BaSrHfTiO6 (Pmm2) / MACE-MPA-0 (machine-learned potential) / volume of the unit cell 137.7 Å³ / number of formula units Z 1
ordered Sr0.5Ca0.5N2 (C2) / HSE03 / cell volume (12 atoms) 170.2 Å³
InGaAlP3 (P3m1) / PET-MAD-S 1.6 (machine-learned potential) / cell volume V 132.7 Å³ / number of formula units Z 1
Y4O5 (P2) / r2SCAN+rVV10 / unit cell volume (Z = 8) 1198 Å³
Hf4TiCrN6 (Cmmm) / PBE / unit-cell volume (Z = 2) 265.9 Å³
TiSb3P (Pm) / PET-OMAD-S (machine-learned potential) / unit cell volume 116.1 Å³ / number of formula units Z 1
ScSbS3 (P21/m) / r2SCAN+D4 / cell volume (Z = 2) 233.7 Å³
Cs2PbTe4 (Pnma) / r2SCAN+rVV10 / cell volume V (28 atoms) 1180 Å³
InO (I4/mmm) / r2SCAN / unit cell volume (8 atoms) 145.7 Å³
K2MgGeCl6 (R-3) / AM05 / unit cell volume (hexagonal axes, Z = 3) 786.2 Å³ / volume per atom 26.21 Å³
Ga5PN3Sb (R3m) / HSE12s / unit cell volume (hexagonal axes, Z = 3) 485.2 Å³ / volume per atom 16.17 Å³
CdHgZnS3 (P3m1) / MACE-MPA-0 (machine-learned potential) / unit cell volume 146.9 Å³ / number of atoms in the cell 6